Calculated properties

crystal, space group, system, theory, result, lab value
Sr2BiVO6, "Cmc21, no. 36", 300 K, DFT (r2SCAN), frequency ω at which the normalized cumulative κ_L of 100 nm grains reaches 50% 49 1/cm; frequency ω at which the normalized cumulative κ_L of 100 nm grains reaches 90% 338 1/cm, -
KNa2GaI4, P2/m, -, r2SCAN+rVV10 shifted to the HSE06 gap, n(0) 2.01; optical permittivity ε_opt 4.02; 589 nm refractive index 2.10; static electronic birefringence 0.034; optical anisotropy Δn (589 nm) 0.043; V-number 15, -
M-type lutetium tantalate, "C2/c, no. 15", -, DFT (r2SCAN), energy above hull (E_hull) 0.0 meV per atom; E_coh per atom 7.46 eV per atom; D_calc 9.82 g cm⁻³; formation energy with SOC -3.516 eV per atom, LuTaO4 (phase not stated): density 9.75 g/cm³
SrRu2Si2, "Fddd, no. 70", -, DFT (r2SCAN), "L* 71; CIELAB a* 1; CIELAB b* (+ yellow, − blue) -2; C*_ab 2", -
cinnabar-type mercury selenide, "P3221, no. 154", -, HSE06 + SOC, electrical conductivity per relaxation time σ/τ of the undoped material at 900 K 0.0016 ×10¹⁸ per Ω m s, -
BaCaSn2O6, R32, -, LC-ωPBE, "calculated direct gap E_g,dir 8.948 eV", -
Ca4IrAu, "C2/c, no. 15", -, DFT (r2SCAN), "L* 79; CIELAB a* -2; CIELAB b* (+ yellow, − blue) 9; C*_ab 9", -
MnZrSe3, "P21/m, no. 11", -, hybrid DFT (HSE06), calculated VBM–CBM gap 0.8 eV, -